Calculated properties

1. Cs1 Sb1 Se2 (R-3m, rhombohedral): r²SCAN with spin-orbit coupling r²SCAN spin-splitting energy ΔE at the CBM 0.000 meV, VBM spin splitting (r2SCAN) 0.000 meV, αR (CBM, r2SCAN) 0.00 eV Å, r2SCAN-calculated Rashba SOC parameter α of the VB edge 0.00 eV Å, r2SCAN VBM valley splitting 0.000 meV
2. chalcopyrite CuGaTe2 (I-42d): r²SCAN with spin-orbit coupling r²SCAN spin-splitting energy ΔE at the CBM 0.000 meV, αR (CBM, r2SCAN) 0.00 eV Å, r2SCAN VBM valley splitting 0.000 meV